Formula, Space group, Theory, Calculated minimum direct band gap [eV], Calculated energy gap including spin-orbit interaction [eV]
CsCuO, Cmce, r²SCAN+U, 2.13, 2.13